Simulation summary

HgC4F6 (P-1) | BSE on r2SCAN | linear dichroism of the F K edge 6.18 Mb | depth of the F K edge's first peak under the conduction band by the Bethe-Salpeter equation 3.1 eV